First-principles data

With r2SCAN, we obtain for La3O4I (P4/mmm) a formation enthalpy of -3.49 eV/atom.